Computed values

Formula, Space group, Theory, Remark, Result
trigonal GeHf₃Sn₂, P3m1, DFT-PBEsol, -, unit cell volume (6 atoms) 144.4 Å³; volume per atom 24.06 Å³
L12 Pt3Sn, Pm-3m, DFT-r2SCAN, -, cell volume 65.43 Å³; number of formula units Z 1; volume per atom 16.36 Å³
rhombohedral Mn₃O₆W, R3, r²SCAN+U+rVV10, -, "unit cell volume (hexagonal axes, 30 atoms) 341.7 Å³; volume per atom 11.39 Å³"
orthorhombic AlN₃Y₂, Immm, DFT-PBEsol, -, volume of the unit cell 150.3 Å³; number of atoms in the cell 12
cubic MnO₆Sr₂Ti, Fm3̄m, SevenNet-l3i5 (machine-learned potential), not the ground state, conventional cell volume (40 atoms) 473.0 Å³
Ca3SiO, Imma, DFT (LDA), -, volume of the conventional unit cell (Z = 4) 390.8 Å³; volume per atom 19.54 Å³
tetragonal NiSc₃Zn₂, P4/mmm, SevenNet-l3i5 (machine-learned potential), -, cell volume 106.7 Å³; number of formula units Z 1; volume per atom 17.79 Å³
K3OsBr2F6, C2/m, DFT-r2SCAN, -, unit-cell volume (24 atoms) 600.5 Å³